Calculated properties

* Rb3Tl3PtO8 (R-3m): HSE06 calculated energy band gap 2.14 eV
* SrCu2F8 (I422): r2SCAN calculated energy band gap 1.87 eV
* Ag4SnSiS2Te4 (Cm), +1.2% uniaxial strain along [010]: r2SCAN calculated energy band gap 0.25 eV
* HgCd2Te2Se (Cmc21): HSE06 calculated energy band gap 1.01 eV